Computed values

Formula; Symmetry; Method; Result
tetragonal IrGdSi3; No. 107; r2SCAN; "crystallographic density D_x 8.38 g cm⁻³; E_compound − E_competing phases -21 meV/atom; E_coh 5.85 eV/atom; DOS(E_F) 0.27 per eV per atom"
orthorhombic Mn2WB4; No. 71; r2SCAN; "elastic tensor component C11 600 GPa; elastic tensor component C12 153 GPa; elastic tensor component C13 130 GPa; elastic tensor component C22 491 GPa; elastic tensor component C23 128 GPa; elastic tensor component C33 556 GPa"